DFT results

When the Zn 2p3/2 core level of ScPtZn (Cmcm, No. 63) is calculated with HSE06, the binding energy from the Fermi level is 1018.61 eV.